DFT results

ab initio molecular dynamics (r2SCAN+rVV10, at a learned potential's melting point) gives tetragonal PtScSr (space group P4/nmm) a volume per atom of the crystalline phase at the predicted melting temperature (DFT-MD) of 27.90 Å^3/atom.